[r2SCAN+rVV10] Na3LiPd2H12 in P-4m2: volume of the conventional unit cell = 177.7 Å³, number of formula units Z = 1
[DFT (LDA)] GaAl4P5 in R3m: unit-cell volume (hexagonal axes) = 598.4 Å³, number of formula units Z = 3
[DFT (r2SCAN)] Er2PdGe6 in Amm2: cell volume = 351.4 Å³, number of atoms in the cell = 18
[r2SCAN+rVV10] Tl2PdCl4 in P4/mmm: unit cell volume (7 atoms) = 207.3 Å³